Q: What does r2SCAN+rVV10 give for a film of P42/mnm TaO2 (100) on F-43m ZnSe (110)?
A: The minimum interfacial distance is 2.06 Å and the interfacial dipole energy is 0.0619 eV.

Task: estimate the r2SCAN+rVV10 result for a film of R32 Ni3Se2 (11-20) on I-42d ZnGeAs2 (101).
Answer: minimum interfacial distance 2.26 Å and interfacial dipole energy -0.316 eV

Q: What does r2SCAN+rVV10 give for Fd-3m SrPd2(100) on I-42m Cu2ZnGeS4(001)?
A: The minimum interfacial distance is 2.51 Å and the interfacial dipole energy is -1.66 eV.

Q: What does r2SCAN+rVV10 give for a film of Im-3m W (100) on P2/c InNbO4 (010)?
A: The minimum interfacial distance is 2.05 Å and the interfacial dipole energy is 0.61 eV.

Task: estimate the r2SCAN+rVV10 result for a film of P42/mnm IrO2 (100) on P-43m Cu3VS4 (110).
Answer: minimum interfacial distance 1.91 Å and interfacial dipole energy 1.57 eV

Task: estimate the r2SCAN+rVV10 result for I4/mmm Ba2ZnN2(110) on P3221 SiO2(10-10).
Answer: minimum interfacial distance 1.67 Å

Task: estimate the r2SCAN+rVV10 result for a film of Fd-3m C (100) on I-42d AgGaS2 (101), lattice match 2.
Answer: minimum interfacial distance 1.82 Å

Task: estimate the r2SCAN+rVV10 result for Cmc21 MoP2(021) on C2/c ZnSiO3(110).
Answer: minimum interfacial distance 1.62 Å and interfacial dipole energy -1.52 eV

Q: What does r2SCAN+rVV10 give for a film of P6/mmm SrPd5 (0001) on Fd-3m Ge (111)?
A: The minimum interfacial distance is 2.35 Å and the interfacial dipole energy is 0.44 eV.

Task: estimate the r2SCAN+rVV10 result for a film of P4/mmm FePt (101) on C2/c Y2SiO5 (11-1).
Answer: minimum interfacial distance 2.05 Å and interfacial dipole energy 1.72 eV

Q: What does r2SCAN+rVV10 give for Cmcm ZrSi2(010) on R-3c NaNO3(10-14)?
A: The minimum interfacial distance is 1.83 Å.

Q: What does r2SCAN+rVV10 give for a film of Cmcm CaPtO3 (010) on Pnma LaScO3 (111)?
A: The minimum interfacial distance is 2.18 Å and the interfacial dipole energy is -1.58 eV.

Task: estimate the r2SCAN+rVV10 result for a film of Pm-3m LaSn3 (100) on Cmc21 Ag2GeS3 (100).
Answer: minimum interfacial distance 2.69 Å and interfacial dipole energy -1.33 eV

Q: What does r2SCAN+rVV10 give for a film of P4/mmm MnPt (001) on Fd-3m Ge (100)?
A: The minimum interfacial distance is 2.53 Å and the interfacial dipole energy is 0.558 eV.

Q: What does r2SCAN+rVV10 give for a film of P4/mmm Sr2Nb5O9 (001) on P42/mnm GeO2 (100)?
A: The minimum interfacial distance is 2.41 Å and the interfacial dipole energy is -4.82 eV.

Q: What does r2SCAN+rVV10 give for a film of P3121 GeO2 (01-11) on P3121 GaPO4 (10-12), lattice match 3?
A: The minimum interfacial distance is 1.78 Å.

Task: estimate the r2SCAN+rVV10 result for a film of Pm-3m NbIr3 (100) on Fm-3m CdO (100).
Answer: minimum interfacial distance 1.93 Å and interfacial dipole energy 1.55 eV

Q: What does r2SCAN+rVV10 give for a film of P4/mmm TiAlN2 (001) [rock salt (100)] on Imm2 SrSi6N8 (100)?
A: The minimum interfacial distance is 1.76 Å and the interfacial dipole energy is -2.04 eV.

Q: What does r2SCAN+rVV10 give for a film of Pm-3m NiAl (111) on I4/m Ga2Te5 (100)?
A: The minimum interfacial distance is 2.54 Å and the interfacial dipole energy is -0.192 eV.

Task: estimate the r2SCAN+rVV10 result for a film of Fm-3m Ag (100) on I-42m Cu2CdSnTe4 (001).
Answer: minimum interfacial distance 2.71 Å and interfacial dipole energy -0.505 eV

Task: estimate the r2SCAN+rVV10 result for a film of P4/mmm NbRu (110) on Cm B4C (010).
Answer: minimum interfacial distance 2.06 Å and interfacial dipole energy 0.00 eV

Task: estimate the r2SCAN+rVV10 result for Fm-3m Co2FeAl(100) on Pm-3m KMgF3(100).
Answer: minimum interfacial distance 2.20 Å and interfacial dipole energy 1.39 eV

Task: estimate the r2SCAN+rVV10 result for Fm-3m Co2FeAl(100) on Fd-3m MgAl2O4(100), fit 2.
Answer: minimum interfacial distance 1.75 Å

Task: estimate the r2SCAN+rVV10 result for Fm-3m Cu(110) on P2/c ScNbO4(010), fit 4.
Answer: minimum interfacial distance 1.98 Å and interfacial dipole energy 0.745 eV

Q: What does r2SCAN+rVV10 give for Im-3m W(110) on P63mc CdS(10-10)?
A: The minimum interfacial distance is 2.42 Å and the interfacial dipole energy is 0.46 eV.

Task: estimate the r2SCAN+rVV10 result for a film of R-3m PdCoO2 (0001) on Fm-3m CaO (100).
Answer: minimum interfacial distance 2.22 Å and interfacial dipole energy 2.61 eV

Task: estimate the r2SCAN+rVV10 result for a film of I4/mmm MoSi2 (001) on C2/m In2Si2O7 (010).
Answer: minimum interfacial distance 1.73 Å and interfacial dipole energy 1.11 eV

Task: estimate the r2SCAN+rVV10 result for Fd-3m PrPt2(111) on Fm-3m SrF2(111).
Answer: minimum interfacial distance 2.35 Å and interfacial dipole energy 1.19 eV

Task: estimate the r2SCAN+rVV10 result for a film of P-43m Cu3NbS4 (110) on Fd-3m La2Hf2O7 (110).
Answer: minimum interfacial distance 1.91 Å

Task: estimate the r2SCAN+rVV10 result for P63/mmc Zr(0001) on P-3m1 SrMg2As2(0001).
Answer: minimum interfacial distance 2.88 Å and interfacial dipole energy 1.97 eV

Q: What does r2SCAN+rVV10 give for a film of P-6m2 WC (11-20) on Pmn21 Ag3PS4 (010)?
A: The minimum interfacial distance is 1.82 Å and the interfacial dipole energy is -0.857 eV.

Task: estimate the r2SCAN+rVV10 result for a film of I41md NbP (001) on I4/mmm Hf3Te2 (001).
Answer: minimum interfacial distance 2.65 Å